DFT results

formula  symmetry  method  remark  result
Lu13Co18H24  P4/mmm  r2SCAN  the magnetic order is undecided  magnetic moment 32.00 μB per formula unit
Cr3VAl4  P4/mmm  r2SCAN  another spin order may be lower  magnetic moment 11.06 μB/formula unit